Computed values

Task: estimate the r²SCAN result for K₂CuF₅ (P4/mmm).
Answer: unit-cell volume 130.6 Å³ and number of atoms in the cell 8

Task: estimate the rev-vdW-DF2 result for Y₄O₃I₄ (Pmm2).
Answer: unit-cell volume (11 atoms) 278.0 Å³